DFT results

Al1 Ga1 N2 in P3m1 by PET-OMAD-S (machine-learned potential) => entropy at 298.15 K 55.32 J/(mol K)
B2 Cr2 Rh1 in Immm by r²SCAN => energy above the hull (EAH) 111 meV/atom, energy of cohesion 5.22 eV/atom, density of states at the Fermi level 0.46 per eV per atom, band-structure Sommerfeld coefficient γ_band 5.35 mJ/(mol K²), mass density 7.29 g cm⁻³
As3 La2 Pd1 Rh4 in P-4m2 by r²SCAN => energy above the hull (EAH) 62 meV/atom, energy of cohesion 5.18 eV/atom, density of states at the Fermi level 0.47 per eV per atom, band-structure Sommerfeld coefficient γ_band 11.0 mJ/(mol K²), mass density 9.13 g cm⁻³
Co1 Pd1 Sc3 in Fmmm by r²SCAN => energy above the hull (EAH) 95 meV/atom, energy of cohesion 4.60 eV/atom, density of states at the Fermi level 0.45 per eV per atom, band-structure Sommerfeld coefficient γ_band 5.35 mJ/(mol K²), mass density 5.41 g cm⁻³